Simulation summary

B1 La1 Pt1 Rh2 in P4/mmm was studied in r2SCAN meta-GGA, where its states at the Fermi level per eV per atom of its element (La 5d) equals 0.031, its states at the Fermi level per eV per atom of its element (La 4f) equals 0.010, its states at the Fermi level per eV per atom of its element (Rh 4d) equals 0.15, its states at the Fermi level per eV per atom of its element (Pt 5d) equals 0.062 and its states at the Fermi level per eV per atom of its element (B 2p) equals 0.12.
Within r2SCAN meta-GGA, Ca2InNbO6 in P21/c (at 300 K) is found to have a frequency below which heat is carried in 100 nm grains (50%) of 83 cm-1 and a frequency below which heat is carried in 100 nm grains (90%) of 253 cm-1.
Ce1 Er1 Se3 in Cmcm was studied in r2SCAN+rVV10, where its hole mass (along a) equals 4.2 m_e, its hole mass (along b) equals 14 m_e and its hole mass (along c) equals 28 m_e.
Fe15Cu5Al9 in Cmmm was studied in r2SCAN meta-GGA, where its largest atomic moment equals 2.84 μB, its magnetisation equals 0.91 T and its size of the spin polarisation at Fermi level equals 20 %.
Within r2SCAN meta-GGA, Mn1 Ru3 Ti4 in P4/mmm is found to have a states at the Fermi level of 0.33 per eV per atom.
Within SevenNet-0 (machine-learned potential), Al1 Hf4 in I4/m is found to have a shear modulus (Hill average) of 10.42 GPa, a Young's modulus (Hill average) of 30.29 GPa, an elastic constant C11 of 138.5 GPa, an elastic constant C12 of 105.8 GPa, an elastic constant C13 of 108.2 GPa and an elastic constant C33 of 104.6 GPa.
Within r2SCAN+U, Fe1 Ni1 O9 P2 Zn1 in Pnma is found to have a field gradient Vzz (Zn) of 3.90 ×10²¹ V/m², a field gradient's asymmetry (Zn) of 0.21, a quadrupole coupling size (Zn) of 11.5 MHz, a highest NQR line (Zn) of 3.43 MHz, a field gradient Vzz (Ni) of 3.23 ×10²¹ V/m² and a field gradient's asymmetry (Ni) of 0.51.
Ba2 F6 Mg1 in P-3m1 was studied in SevenNet-0 (machine-learned potential), where its bulk modulus equals 69 GPa.
RbBi(SO4)2 in R-3 was studied in HSE06 hybrid DFT, where its calculated band gap equals 6.01 eV.
As2 Cl6 O2 in P2_1/c was studied in r2SCAN+rVV10, where its nearest neighbours (As–O) equals 1.73 Å and its nearest neighbours (As–Cl) equals 2.13 Å.
FeIr3 in P63/mmc was studied in r2SCAN meta-GGA, where its states at Fermi level with spin-orbit coupling equals 0.77 per eV per atom and its cohesive energy with spin-orbit coupling equals 6.02 eV/atom.
Ca2Pt3O8 in R-3m (at 300 K) was studied in r2SCAN meta-GGA, where its cubic forces at classical thermal displacements percent of harmonic equals 13, its four phonon percent of heat carrying phonons scattering equals 3 and its tunnelling percent of conductivity equals 1.
α-V3S (100) deposited on trigonal Te (10-10) was studied in r2SCAN+rVV10, where its shortest distance across equals 2.61 Å and its interface dipole equals -1.00 eV.
Cl5 Na4 Tl1 in Immm was studied in HSE06 hybrid DFT, where its calculated least direct gap equals 3.83 eV, its calculated band gap with spin-orbit coupling equals 3.56 eV and its calculated least direct gap with spin-orbit coupling equals 3.57 eV.
C7 Li2 O3 in P-3c1 was studied in r2SCAN+rVV10, where its volume equals 9.1 Å³ per atom.
Within r2SCAN meta-GGA, Rb2Na(O2)4 in C2/m is found to have a magnetisation of 0.31 T and a spin polarisation at Fermi level of -100 %.
Br7 Te1 Zr3 in P3m1 was studied in r2SCAN+rVV10, where its electrons per atom (filled shells, Zr 4d) equals 2.8, its electrons per atom (filled shells, Te 5s) equals 1.8, its band centre from the valence band top (filled shells, Te 5s) equals -10.93 eV, its electrons per atom (filled shells, Te 5p) equals 4.3, its band centre from the valence band top (filled shells, Te 5p) equals -2.34 eV and its electrons per atom (filled shells, Br 4p) equals 5.3.
Within r2SCAN meta-GGA, Tc4Os3Al in P-1 is found to have a density of 14.59 g/cm³, an energy above competing phases of 55 meV/atom, a cohesive energy of 6.80 eV/atom and a states at Fermi level of 0.62 per eV per atom.
Te4 V5 in C2/m (spin polarization neglected) was studied in r2SCAN meta-GGA, where its density equals 6.78 g/cm³, its cohesive energy equals 4.00 eV/atom and its states at Fermi level equals 0.964 per eV per atom.
ordered Ga0.5Al0.5Bi in I-42d was studied in DFT-LDA, where its calculated band gap equals 0.00 eV.
Within r2SCAN meta-GGA, Al1 Ru5 Sc4 in P4/mmm is found to have a states at the Fermi level per eV per atom of its element (Sc 3d) of 0.34, a states at the Fermi level per eV per atom of its element (Ru 4d) of 1.09 and a states at the Fermi level per eV per atom of its element (Al 3p) of 0.20.
Within PET-OMAD-S (machine-learned potential), Cs3KS2 in P-4m2 is found to have a lowest optical phonon at the zone centre (negative if imaginary) of 31.01 cm⁻¹.
Interstitial Nb in SrNb2O6 in P21/c was studied in r2SCAN with HSE06 band edges (remark: further charges may be stable), where its unpaired electrons (charge +5) equals 0.00, its unpaired electrons (charge +3) equals 0.00, its unpaired electrons (charge +2) equals 1 and its unpaired electrons (charge +1) equals 0.00.
BaPt2Zn5 in Immm was studied in r2SCAN meta-GGA, where its interband ε2 (3 eV) equals 5.7 and its interband ε2 (5 eV) equals 5.6.
Within HSE06 hybrid DFT, F2 Tl1 V1 in R-3m is found to have a calculated band gap of 0.00 eV.
Within HSE06 hybrid DFT, Sr2MgZnP2F2 in P21/m (2 + 2 superlattice) is found to have an onset of strong absorption (10 per μm) of 3.601 eV, a reflectance at 589 nm of 19.26 %, a refractive index at 589 nm of 2.564, an extinction coefficient at 589 nm of 0.000, a refractive index at 193 nm of 1.484 and an extinction coefficient at 193 nm of 2.446.
Within r2SCAN+D3(BJ), LaAg2SnGe in I4mm is found to have a density of states within about 0.4 eV of the Fermi level of 0.260 states/eV per atom.
Cs1 Gd1 O8 Se2 in P-3 was studied in HSE06 hybrid DFT, where its calculated band gap equals 6.19 eV.
Within r2SCAN meta-GGA, Ag5 Ba2 Ga4 in Fmmm is found to have a reflectance (450 nm) of 55 %, a reflectance (550 nm) of 58 %, a reflectance (633 nm) of 63 % and a reflectance (650 nm) of 64 %.
ordered PtTe0.25Se0.75 in P3m1 was studied in vdW-DF3-opt2, where its magnetic moment equals 0.00 μB per atom.
A sheet of BiSF in P3m1 (2 layers) was studied in mBEEF (remark: doubtful), where its surface ionization energy equals 7.49 eV.
The O vacancy (V_O) in Au2 O7 Se2 in Pba2 (Wyckoff position 2a (0, 0, 0.69)) was studied in DD-RSH-CAM, where its transition level above valence band (0/-1) equals 2.82 eV, its transition level below conduction band (0/-1) equals 1.34 eV, its transition level above valence band (-1/-2) equals 3.97 eV and its transition level below conduction band (-1/-2) equals 0.19 eV.